Within PET-OMat-S (machine-learned potential), tetragonal Mg₂ZrIn [P4/mmm] is found to have a volume of the conventional unit cell of 86.52 Å³ and a number of atoms in the cell of 4.

tetragonal Li₂PbIn [I4/mmm] was studied in DFT-PBE, where its unit cell volume (Z = 8) equals 681.9 Å³.